DFT results

- Ti2TaAu [P4/mmm]: PBEsol with the coupling to phonons Sommerfeld coefficient γ 14.22 mJ/(mol K²)
- GaNbZn$_{2}$ [P4$_{2}$/mmc]: DFT-r2SCAN energy above competing phases -25 meV/atom, states at Fermi level 0.21 per eV per atom